Computed values

Calculations on AuLaAsO [No. 129] with DFT (r2SCAN) yield a cell volume per atom of 19.5 Å3/atom. Calculations on GaPtPd2 [No. 69] with DFT (r2SCAN) yield a reflectivity (450 nm) of 58 %, a reflectivity (550 nm) of 62 %, a reflectivity (633 nm) of 60 % and a reflectivity (650 nm) of 59 %. With r2SCAN+U, we obtain for WTi2O6 [No. 14] a net magnetic moment μ of 0.00 Bohr magnetons per atom. With r2SCAN+D4, we obtain for SiSb [C2/m] a compression modulus of 26 GPa. With r2SCAN with the gap of VASP's r2SCAN, with independent particles, we obtain for InCo2Mg2 [No. 127] (gap: own, wavelength: 365, period: 100, width: 30, height: 150) a film refractive index at 365 nm of 2.20 and an imaginary refractive index k of the film at 365 nm of 3.31. Calculations on InAs0.5P0.5/In0.3125Al0.6875As0.9375P0.0625 on InP(001) with HSE06+SOC yield an electron barrier from InAs0.5P0.5 into In0.3125Al0.6875As0.9375P0.0625 of 0.738 eV, a hole barrier from InAs0.5P0.5 into In0.3125Al0.6875As0.9375P0.0625 of 0.159 eV, a theoretical bandgap of InAs0.5P0.5 of 0.834 eV and a theoretical bandgap of In0.3125Al0.6875As0.9375P0.0625 of 1.73 eV. Calculations on BiSc4Se3 [P4/nmm] with rev-vdW-DF2 yield a heat of formation of -1.40 eV per atom. Calculations on Au3Sr2Ba2 [No. 199] with r2SCAN+rVV10 yield a compression modulus of 31 GPa. With DFT (r2SCAN), we obtain for Cu2BeCl4 [No. 121] (under an applied pressure of 16 GPa) a lowest ω_opt(Γ) (< 0 if imaginary) of 46.42 cm-1. With DFT (r2SCAN), we obtain for Ir2MnZr3 [No. 123] a total DOS at the Fermi energy calculated with SOC of 0.61 per eV per atom and a cohesive energy per atom with spin-orbit coupling (SOC) of 6.07 eV per atom. Calculations on Zn2Ni4Y2La [No. 12] with DFT (r2SCAN) (remark: metallic, and in good metals electrons carry most of the heat) yield a bulk/shear modulus ratio of 2.98, a longitudinal sound velocity of 4.43 km/s, a S-wave velocity VS of 2.13 km/s, an average elastic wave velocity vm of 2.40 km/s, a Debye temperature θD of 272 K and a lower limit of lattice thermal conductivity of 0.70 W m-1 K-1. Calculations on CaYIrRh3 [R3m] (+3.6% shear strain between [0001] and [1-100]) with DFT-PBEsol (remark: without LO-TO splitting) yield an ω_max(Γ) of 266 cm-1.